[DFT-HSE06] AuLaBaTeSe2 [No. 63], lanthanum-site vacancy (V_{La}) (remark: further charges may be stable): charge-state transition level (+/3-) referenced to the VBM = 0.39 eV, charge-state transition level (+/3-) under the CBM = 1.37 eV
[DD-RSH-CAM] orthorhombic SiSe2 [No. 72], bromine atom occupying a selenium lattice site (Br_{Se}): charge-state transition level (+/0) referenced to the VBM = 2.00 eV, charge-state transition level (+/0) under the CBM = 1.48 eV, charge-state transition level (0/-) referenced to the VBM = 2.52 eV, charge-state transition level (0/-) under the CBM = 0.95 eV
[DFT-HSE06] kyanite-type Al2GeO5, interstitial oxygen (O_{i}): charge-state transition level (2+/+) referenced to the VBM = 0.36 eV, charge-state transition level (2+/+) under the CBM = 5.68 eV, charge-state transition level (+/0) referenced to the VBM = 1.30 eV, charge-state transition level (+/0) under the CBM = 4.73 eV, charge-state transition level (0/2-) referenced to the VBM = 3.71 eV, charge-state transition level (0/2-) under the CBM = 2.32 eV
[r2SCAN with HSE06 band edges] PdLaSbO6 [No. 149], zirconium atom occupying a lanthanum lattice site (Zr_{La}) (remark: further charges may be stable): charge-state transition level (+/0) referenced to the VBM = 2.46 eV, charge-state transition level (+/0) under the CBM = 1.09 eV
[r2SCAN with HSE06 band edges] Ca4P6O19 [No. 2], interstitial calcium (Ca_{i}) (remark: further charges may be stable): charge-state transition level (2+/0) referenced to the VBM = 4.43 eV, charge-state transition level (2+/0) under the CBM = 3.01 eV
[DD-RSH-CAM] BiLuO3 [No. 62], hydrogen interstitial (H_{i}): charge-state transition level (+/-) referenced to the VBM = 3.06 eV, charge-state transition level (+/-) under the CBM = 1.43 eV
[r2SCAN with HSE06 band edges] LaV3O9 [P21/m], Cl on O's site, site 2e at 0.07 0.25 0.35 (remark: further charges may be stable): charge-state transition level (+/0) referenced to the VBM = 2.74 eV, charge-state transition level (+/0) under the CBM = 1.47 eV
[DFT-HSE06] Bi2Sr2O2S3 [No. 12], oxygen-site vacancy (V_{O}): charge-state transition level (2+/0) referenced to the VBM = 1.01 eV, charge-state transition level (2+/0) under the CBM = 1.07 eV
[r2SCAN with HSE06 band edges] TlAlGeS3 [P21/m], Al on Ge's site (remark: further charges may be stable): charge-state transition level (+/-) referenced to the VBM = 0.50 eV, charge-state transition level (+/-) under the CBM = 0.61 eV
[DFT-r2SCAN] ZnGaInO4 [No. 10], nitrogen–vacancy defect pair (N_{O}–V_{Zn}), an ordered alloy (remark: the host may rearrange around N_O–v_Zn(+5); N_O–v_Zn(+5) may not be converged; N_O–v_Zn(+3) can rearrange into a lower defect; the host may rearrange around N_O–v_Zn(+3); N_O–v_Zn can rearrange into a lower defect): charge-state transition level (5+/3+) referenced to the VBM = -0.54 eV
[DD-RSH-CAM] SrBiS2F [P4/nmm], S vacancy, site 2c at 0.25 0.25 0.81 (remark: further charges may be stable; By its imaginary polar vibration the perfect crystal would distort at 0 K, and these numbers are for the undistorted form): charge-state transition level (2+/+) referenced to the VBM = 1.17 eV, charge-state transition level (2+/+) under the CBM = 0.00 eV, charge-state transition level (+/0) referenced to the VBM = 1.17 eV, charge-state transition level (+/0) under the CBM = 0.00 eV
[r2SCAN+rVV10 with HSE06 band edges] tetragonal BiAl2Sb [I-42d], antisite bismuth on the aluminum sublattice (remark: further charges may be stable): charge-state transition level (+/0) referenced to the VBM = 0.51 eV, charge-state transition level (+/0) under the CBM = 0.76 eV
[DFT-HSE06] AsS2 [P21], Br on S's site, site 2a at 0.32 0.51 0.44: charge-state transition level (+/-) referenced to the VBM = 1.17 eV, charge-state transition level (+/-) under the CBM = 0.88 eV
[DFT-HSE06] Ca4CN4 [No. 62], interstitial nitrogen (N_{i}): charge-state transition level (-/3-) referenced to the VBM = 2.18 eV, charge-state transition level (-/3-) under the CBM = 0.61 eV
[DFT-r2SCAN] C-type Sc2O3, magnesium–vacancy defect pair (Mg_{Sc}–V_{Sc}) (remark: Mg_Sc–v_Sc(-4) may not be converged): charge-state transition level (-/4-) referenced to the VBM = 1.33 eV
[DFT-HSE06] C-type La2O3, oxygen-site vacancy (V_{O}): charge-state transition level (2+/+) referenced to the VBM = 3.08 eV, charge-state transition level (2+/+) under the CBM = 1.86 eV, charge-state transition level (+/0) referenced to the VBM = 4.19 eV, charge-state transition level (+/0) under the CBM = 0.76 eV, charge-state transition level (0/-) referenced to the VBM = 4.56 eV, charge-state transition level (0/-) under the CBM = 0.38 eV
[r2SCAN with HSE06 band edges] HfOS [No. 198], aluminum atom occupying a hafnium lattice site (Al_{Hf}) (remark: further charges may be stable): charge-state transition level (0/-) referenced to the VBM = 0.83 eV, charge-state transition level (0/-) under the CBM = 3.19 eV
[DFT-HSE06] Ba2TeSe2 [No. 139], tellurium-site vacancy (V_{Te}): charge-state transition level (2+/0) referenced to the VBM = 0.06 eV, charge-state transition level (2+/0) under the CBM = 1.91 eV
[r2SCAN with HSE06 band edges] RbMoO6I [No. 33], interstitial rubidium (Rb_{i}) (remark: further charges may be stable): charge-state transition level (+/0) referenced to the VBM = 2.88 eV, charge-state transition level (+/0) under the CBM = 0.88 eV
[DFT-HSE06] wurtzite BeO [No. 186], boron atom occupying a beryllium lattice site (B_{Be}): charge-state transition level (+/-) referenced to the VBM = 7.41 eV, charge-state transition level (+/-) under the CBM = 2.16 eV, charge-state transition level (-/3-) referenced to the VBM = 8.40 eV, charge-state transition level (-/3-) under the CBM = 1.18 eV
[DD-RSH-CAM] chalcopyrite GaAgSe2, hydrogen interstitial (H_{i}): charge-state transition level (+/-) referenced to the VBM = 1.66 eV, charge-state transition level (+/-) under the CBM = 0.20 eV
[DFT-HSE06] LuY3O6 [C2], interstitial O: charge-state transition level (0/2-) referenced to the VBM = 2.03 eV, charge-state transition level (0/2-) under the CBM = 3.56 eV
[DFT-HSE06] Cd4Te3Se [No. 160], interstitial tellurium (Te_{i}): charge-state transition level (2+/+) referenced to the VBM = 0.01 eV, charge-state transition level (2+/+) under the CBM = 1.18 eV, charge-state transition level (+/0) referenced to the VBM = 0.12 eV, charge-state transition level (+/0) under the CBM = 1.07 eV
[PBE0] baddeleyite (ZrO2), calcium–tantalum defect pair (Ca_{Zr}–Ta_{Zr}) (remark: the host may rearrange around Ca_Zr–Ta_Zr(+1)): charge-state transition level (+/-) referenced to the VBM = 1.48 eV